DFT results

Crystal, Space group, Theory, Remark, Result
RbTlPb2F6, #38, DFT-r2SCAN, -, cell volume 413.4 Å³; number of atoms in the cell 20
Ba2PI, #166, DFT-r2SCAN, -, "unit cell volume (hexagonal axes, 12 atoms) 489.7 Å³"
Co4ZrTaSi4, #65, SCAN, -, unit cell volume (Z = 2) 253.8 Å³; volume per atom 12.69 Å³
Zr10Al3Sb3, #189, SevenNet-0 (machine-learned potential), -, volume of the unit cell (16 atoms) 352.1 Å³
MoBr3, #193, r2SCAN+rVV10, -, unit cell volume (8 atoms) 229.9 Å³; volume per atom 28.74 Å³
InAlO3, R3c, DFT-PBE, -, cell volume (hexagonal axes) 316.4 Å³; number of formula units Z 6
rutile (TiO2), -, PBE0, -, conventional cell volume (Z = 2) 61.74 Å³
Al2Pd3, #69, PET-OMAD-S (machine-learned potential), -, conventional cell volume (20 atoms) 282.2 Å³
AlGeAs, P3m1, DFT-r2SCAN, -, unit cell volume 138.1 Å³; number of formula units Z 2
Ba3HfTiSnO9, P3m1, mBEEF, -, conventional cell volume 207.0 Å³; number of formula units Z 1
LiI, #63, PET-OMat-S (machine-learned potential), doubtful: it relaxed to a cell whose proportions differ from the given one's by over 8%, cell volume 269.5 Å³; number of formula units Z 4
LBO (LiB3O5), -, r2SCAN0, -, cell volume V 314.3 Å³; number of formula units Z 4